Y2ZnIn (space group Fm-3m, No. 225); r²SCAN; small-sphere absorption in water over the 400–700 nm range: 14 μm²/μm³; small-sphere absorption in water over the 700–1350 nm range: 4.0 μm²/μm³
chalcopyrite-ordered In0.5Ga0.5As, Si-for-Ga substitution, in the growth that favours it most; r²SCAN+rVV10 with HSE06 band edges (remark: further charges may be stable); defect formation energy E^f for a mid-gap Fermi level: 0.06 eV
Hf2Ni3IrSi4 (space group P-4m2); r²SCAN; formation energy: -0.81 eV atom⁻¹
kawazulite (Bi2Te2Se), Sn-for-Bi substitution, in the growth that favours it most; r²SCAN+rVV10 with HSE06 band edges; formation energy at the VBM for charge state -1: 0.57 eV
CuZnP2O7 (space group P21/c, No. 14); r²SCAN; energy separation to the next valence band of the same spin: 0.05 eV
TiFePt2 (space group I4/mmm, No. 139), (112) slab, top layer TiFePt2, then TiFePt2; r²SCAN; mean of the two principal surface stresses (tension positive): 2.6 N/m
VOBr2 (space group Immm, No. 71); r²SCAN+U+rVV10; in-plane mh*: 0.51 m₀; DOS effective mass m*_DOS (holes): 0.76 m₀; NV (300 K): 1.7e+19 cm^-3; energy separation to the next valence band of the same spin: 0.34 eV; energy spacing ΔE between the α- and β-spin valence-band tops: 0.09 eV
PaFeAsN (space group P4/nmm, No. 129); r²SCAN; net magnetization: 0.74 Bohr magnetons per atom
Sr2GdUO6 (space group Fm-3m, No. 225); r²SCAN+U shifted to the HSE06 gap; direct absorption onset at α = 10 μm⁻¹: 5.45 eV; α at 589 nm (direct transitions only): 0.00 per μm; η_max of an ideal 0.5 μm thick solar cell (direct transitions only): 0.1 %
Y3Mg3Zn8 (space group Immm, No. 71); r²SCAN; interband contribution to ε2 at 0.5 eV: 74; interband contribution to ε2 at 0.75 eV: 51; interband contribution to ε2 at 1 eV: 44; interband contribution to ε2 at 1.25 eV: 39; interband contribution to ε2 at 1.5 eV: 28; interband contribution to ε2 at 2 eV: 15
Co3MnTe4 (space group P-43m, No. 215); r²SCAN; B/G: 1.49; longitudinal sound velocity: 2.93 km/s; shear wave velocity: 1.74 km/s; mean acoustic wave velocity: 1.93 km/s; characteristic Debye temperature Θ: 193 K; κ_min: 0.40 W/mK
BaMg10Au2 (space group Fmmm, No. 69); r²SCAN; Ba 5d PDOS at EF (states/eV/Ba atom): 1.54; Au 5d PDOS at EF (states/eV/Au atom): 0.093